According to HSE06 + spin-orbit coupling, p-type carriers in GeN4SnZn2 [Pmn21] has a maximum power factor per unit relaxation time (PF/τ) at 300 K of 7.7 ×10¹⁰ W/(m K² s), a maximum power factor per unit relaxation time (PF/τ) at 600 K of 28 ×10¹⁰ W/(m K² s) and a maximum power factor per unit relaxation time (PF/τ) at 900 K of 54 ×10¹⁰ W/(m K² s). At the PBEsol+DMFT level, H6LiNa2Ni [Fm-3m] shows a largest long-lived d-shell local moment in the paramagnetic state of 0.124 μ_B, a maximum equal-time d-shell moment of 1.005 μ_B and a QP mass enhancement of 1.147. At the r2SCAN level, AgAsSSe [Pm] shows an averaged Ag self-IFC of 29 N/m, an averaged As self-IFC of 139 N/m, an averaged Se self-IFC of 85 N/m and an averaged S self-IFC of 103 N/m. At the r²SCAN+rVV10 with HSE06 band edges level, Li_Mg in chalcopyrite As2MgSn [I-42d] (at the defect's most favorable μ limit) shows a defect formation energy at the valence band maximum (q = 0) of 1.20 eV and a defect formation energy at the valence band maximum (q = -1) of 1.23 eV. At the SCAN, Reuss's bound, as under hydrostatic pressure level, ferroelectric NNaO2 shows a K0 of 29 GPa. Experiment gives it a bulk modulus of 21.9 GPa (single crystal, diamond-anvil single-crystal XRD). At the r2SCAN level, Ca4GeN8Sn3 [R-3m] shows a highest lattice vibrational frequency of 637 cm⁻¹, a maximum longitudinal phonon frequency at the Gamma point of 637 cm⁻¹, an average phonon frequency of 332 cm⁻¹, a first-moment Debye temperature of 637 K, a largest gap in the phonon spectrum of 0 cm⁻¹ and a zero-point energy of 61.8 meV/atom. According to DD-r²SCANH with spin-orbit coupling, spinel CdSc2Se4 has a DD-r²SCANH direct–fundamental gap difference Eg,dir − Eg of 0.00 eV. According to r²SCAN+SOC, La2S2Te [I4/mmm] has a calculated band gap Eg of 1.36 eV. At the r2SCAN level, a (001)-oriented AlCu surface [Pmma] (top layer Cu, then Al) shows an outward displacement of the outermost Cu atoms relative to the slab centre of -0.20 Å. At the r2SCAN level, a (110)-oriented Mg4N12P6Te surface [I-43m] shows a valence band maximum below the vacuum level of 4.93 eV. At the r2SCAN level, Ba3Li2O6Pa [P-3m1] shows a 5p orbital population per Ba atom (occupied states) of 5.9, an occupied Ba 5p band center relative to the Fermi level of -14.26 eV, a 6d orbital population per Pa atom (occupied states) of 1.7, an occupied Pa 6d band center relative to the Fermi level of -5.30 eV, a 5f orbital population per Pa atom (occupied states) of 1.6 and an occupied Pa 5f band center relative to the Fermi level of -4.14 eV. According to r2SCAN, AuSc6Se5 [C2/m] has a modulus of rigidity of 48.9 GPa, a Young's modulus of 122 GPa, a Poisson's ratio (μ) of 0.24, a ρ of 5.75 g cm⁻³, a bulk modulus B of 78.9 GPa and an elastic anisotropy (universal index) of 0.66. At the r²SCAN+SOC level, neutral Ga_i in GaLa5Pd2 [Fmmm] (simulation box of 32 atoms) shows a mean density of states in a window of roughly ±0.4 eV centred on EF of 0.953 states/eV per atom. At the r²SCAN with HSE06 band edges level, Co_Al in Al2Ge2O7 [C2/c] (remark: further charges may be stable) shows a number of unpaired spins in charge state +1 of 3, a number of unpaired spins in charge state 0 of 4 and a number of unpaired spins in charge state -1 of 3. According to r2SCAN, LiLa2ReO6 [P21/c] has a magnitude of the La quadrupole coupling constant of 46.8 MHz, a frequency of the uppermost La NQR line of 9.64 MHz, a Re-site Vzz of -18.8 ×10²¹ V/m², an EFG asymmetry parameter η at the Re site of 0.41, a magnitude of the Re quadrupole coupling constant of 880 MHz and a frequency of the uppermost Re NQR line of 256 MHz. According to r²SCAN+rVV10 with HSE06 band edges, a Ta2C (01-11) [P-3m1]/SiO2 (100) [I-42d] Schottky contact (remark: this method failed a lab check: a barrier's change between two metals on one substrate) has a Schottky barrier height for electrons of 2.95 eV and a Schottky barrier height for holes of 4.87 eV. According to r²SCAN+U, Cl4Cs2I2U [I4/mmm] has an n-type DOS effective mass of 20 m_e, an effective conduction band density of states (300 K) of 2.3e+21 cm⁻³, a splitting between the lowest CB and the next like-spin CB of 0.36 eV, a separation between Ec↑ and Ec↓ of 0.94 eV, an effective hole mass of 12 m_e and a hole density-of-states effective mass of 6.9 m_e. According to r2SCAN, K3Na2PuO6 [C2/m] has a magnitude of the Pu spin magnetic moment with spin-orbit coupling of 1.11 μ_B and a total spin magnetic moment with spin-orbit coupling of 0.97 μB per formula unit. According to r²SCAN+rVV10, r-BN [R3m] has a magnitude of the N quadrupole coupling constant of 0.108 MHz and a frequency of the uppermost N NQR line of 0.081 MHz. According to r2SCAN, LiCuRhF6 [C2/c] has a net magnetization of 0.00 Bohr magnetons per atom. At the r2SCAN level, Ir6Mg5W [Immm] shows a W-site Vzz of 2.79 ×10²¹ V/m². At the r2SCAN level, Mn2GaCr3S8 [R-3m] shows a highest lattice vibrational frequency of 384 cm⁻¹, a maximum longitudinal phonon frequency at the Gamma point of 378 cm⁻¹, an average phonon frequency of 237 cm⁻¹, a first-moment Debye temperature of 455 K, a largest gap in the phonon spectrum of 0 cm⁻¹ and a zero-point energy of 44.1 meV/atom. According to r²SCAN+U, MoNa3O6Sr2 [C2/m] has a magnitude of the Mo quadrupole coupling constant of 8.14 MHz and a frequency of the uppermost Mo NQR line of 2.39 MHz. According to PBEsol, AgCd5 [P4/mmm] has a lowest Γ-point phonon frequency excluding acoustic modes (imaginary reported as negative) of 28.88 cm⁻¹. According to HSE06, Na6Ta4O13 [P21] has a heat of formation of -2.54 eV per atom. At the r²SCAN+rVV10 level, Ce2RbS6 [Immm] shows a calculated band gap in the semiconducting spin channel of 1.72 eV. According to r²SCAN+D3(BJ), monoclinic As2Te3 has a lowest Γ-point phonon frequency excluding acoustic modes (imaginary reported as negative) of 38.23 cm⁻¹. At the r²SCAN+rVV10 level, BiCaZr [I4/mmm] shows a reflectance at 450 nm of 37 %, a reflectance at 550 nm of 34 %, a reflectance at 633 nm of 34 % and a reflectance at 650 nm of 36 %. According to r²SCAN and r²SCAN+rVV10, Cl3HgTl [Pnma] has an ε_inf of 4.26, a lattice contribution to the static dielectric constant of 12.5, an index of refraction of 2.06, a Δn of 0.105, a reflectivity below the band gap of 0.120 and an electronic polarizability of 16.6 Å³ per formula unit. At the r²SCAN+U level, BaLaMnO6Sn [Cm] shows a hole effective mass mh* at 7° from the (100) normal of 0.55 m_e, a valence-band hole effective mass at an angle of 7° to c of 1.9 m_e and a hole effective mass along the b axis of 2.4 m_e. According to r2SCAN, InS4 [I-4] has a reflectance at a wavelength of 58.4 nm from time-dependent density functional theory of 2.5 %, a reflectance at a wavelength of 30.4 nm from time-dependent density functional theory of 0.06 %, a 1/α at 58.4 nm (TDDFT) of 26.3 nm, a 1/α at 30.4 nm (TDDFT) of 109.7 nm and an optical penetration depth at 30.4 nm divided by that at 58.4 nm of 4.2. At the r²SCAN with HSE06 band edges level, a BaSi6/6H-SiC (000-1) Schottky contact (remark: this method failed its lab check) shows a Schottky barrier height for electrons of 1.12 eV and a Schottky barrier height for holes of 1.79 eV.